Computed values

1. a-Ge5Te62Se33: r²SCAN+rVV10 (remark: a learned potential made the glass) constant-volume specific heat (harmonic approximation, 500 K) 0.227 J/g·K, constant-volume specific heat (harmonic approximation, 600 K) 0.228 J/g·K
2. Fe68Nb16B16 amorphous alloy: r²SCAN (remark: a learned potential made the glass) constant-volume specific heat (harmonic approximation, 100 K) 0.220 J/g·K, constant-volume specific heat (harmonic approximation, 150 K) 0.304 J/g·K, constant-volume specific heat (harmonic approximation, 200 K) 0.352 J/g·K, constant-volume specific heat (harmonic approximation, 250 K) 0.382 J/g·K, constant-volume specific heat (harmonic approximation, 300 K) 0.401 J/g·K, constant-volume specific heat (harmonic approximation, 400 K) 0.423 J/g·K
3. a-Ag17As33S50: r²SCAN+rVV10 (remark: a learned potential made the glass) constant-volume specific heat (harmonic approximation, 500 K) 0.410 J/g·K, constant-volume specific heat (harmonic approximation, 600 K) 0.413 J/g·K
4. a-Ge30Te22Se48: r²SCAN+rVV10 (remark: a learned potential made the glass) constant-volume specific heat (harmonic approximation, 100 K) 0.201 J/g·K, constant-volume specific heat (harmonic approximation, 150 K) 0.237 J/g·K, constant-volume specific heat (harmonic approximation, 200 K) 0.255 J/g·K, constant-volume specific heat (harmonic approximation, 250 K) 0.265 J/g·K, constant-volume specific heat (harmonic approximation, 300 K) 0.270 J/g·K, constant-volume specific heat (harmonic approximation, 400 K) 0.276 J/g·K
5. a-Si0.93Zr0.07O0.58N0.947: r²SCAN+rVV10 (remark: a learned potential made the glass) constant-volume specific heat (harmonic approximation, 100 K) 0.181 J/g·K, constant-volume specific heat (harmonic approximation, 150 K) 0.322 J/g·K, constant-volume specific heat (harmonic approximation, 200 K) 0.450 J/g·K, constant-volume specific heat (harmonic approximation, 250 K) 0.561 J/g·K, constant-volume specific heat (harmonic approximation, 300 K) 0.655 J/g·K, constant-volume specific heat (harmonic approximation, 400 K) 0.796 J/g·K
6. Fe64Al17B19 amorphous alloy: r²SCAN (remark: a learned potential made the glass) constant-volume specific heat (harmonic approximation, 100 K) 0.240 J/g·K, constant-volume specific heat (harmonic approximation, 150 K) 0.354 J/g·K, constant-volume specific heat (harmonic approximation, 200 K) 0.425 J/g·K, constant-volume specific heat (harmonic approximation, 250 K) 0.470 J/g·K, constant-volume specific heat (harmonic approximation, 300 K) 0.500 J/g·K, constant-volume specific heat (harmonic approximation, 400 K) 0.534 J/g·K
7. amorphous 72SiO2·28ZnO: r²SCAN+rVV10 (remark: a learned potential made the glass) constant-volume specific heat (harmonic approximation, 100 K) 0.261 J/g·K, constant-volume specific heat (harmonic approximation, 150 K) 0.389 J/g·K, constant-volume specific heat (harmonic approximation, 200 K) 0.494 J/g·K, constant-volume specific heat (harmonic approximation, 250 K) 0.580 J/g·K, constant-volume specific heat (harmonic approximation, 300 K) 0.651 J/g·K, constant-volume specific heat (harmonic approximation, 400 K) 0.757 J/g·K
8. a-Si73H27 (at.%, 2.288 g/cc): r²SCAN+rVV10 (remark: a learned potential made the glass) constant-volume specific heat (harmonic approximation, 100 K) 0.314 J/g·K, constant-volume specific heat (harmonic approximation, 150 K) 0.486 J/g·K, constant-volume specific heat (harmonic approximation, 200 K) 0.628 J/g·K, constant-volume specific heat (harmonic approximation, 250 K) 0.736 J/g·K, constant-volume specific heat (harmonic approximation, 300 K) 0.814 J/g·K, constant-volume specific heat (harmonic approximation, 400 K) 0.917 J/g·K
9. Co90Hf10 amorphous alloy (at.%): r²SCAN (remark: a learned potential made the glass; some cells are partly ordered) constant-volume specific heat (harmonic approximation, 100 K) 0.203 J/g·K, constant-volume specific heat (harmonic approximation, 150 K) 0.268 J/g·K, constant-volume specific heat (harmonic approximation, 200 K) 0.299 J/g·K, constant-volume specific heat (harmonic approximation, 250 K) 0.317 J/g·K, constant-volume specific heat (harmonic approximation, 300 K) 0.327 J/g·K, constant-volume specific heat (harmonic approximation, 400 K) 0.337 J/g·K
10. a-Al0.58Si0.42O1.286N0.282: r²SCAN+rVV10 (remark: a learned potential made the glass) constant-volume specific heat (harmonic approximation, 500 K) 0.992 J/g·K, constant-volume specific heat (harmonic approximation, 600 K) 1.05 J/g·K
11. amorphous Zn58Sn31Mg11 oxide: r²SCAN+rVV10 (remark: a learned potential made the glass) constant-volume specific heat (harmonic approximation, 500 K) 0.531 J/g·K, constant-volume specific heat (harmonic approximation, 600 K) 0.547 J/g·K
12. amorphous W69Y31: r²SCAN (remark: a learned potential made the glass) constant-volume specific heat (harmonic approximation, 500 K) 0.160 J/g·K, constant-volume specific heat (harmonic approximation, 600 K) 0.160 J/g·K